DFT results

At the hybrid DFT (HSE06) level, intermetallic YTi2Ni9 (R-3m) shows a unit cell volume (hexagonal axes, 36 atoms) of 454.3 Å³. According to DFT (PBEsol), As3PSn6 (R-3m) has a unit cell volume (hexagonal axes) of 881.8 Å³, a number of formula units Z of 3 and a volume per atom of 29.39 Å³.